C5H5NO3 (space group No. 62) / r2SCAN+D3(BJ) / unit cell volume 533.7 Å³ / number of formula units Z 4
FeCo2Pt (space group P4/mmm) / r2SCAN meta-GGA / unit cell volume 49.76 Å³ / number of atoms in the cell 4